Calculations on CaMn2GeN4 (Cmcm) with DFT-r2SCAN yield a cell volume of 351.4 Å³, a number of formula units Z of 4 and a volume per atom of 10.98 Å³.
With PET-OMAD-S (machine-learned potential), we obtain for RbKAgRhH6 (P3m1) a unit cell volume (Z = 1) of 152.4 Å³.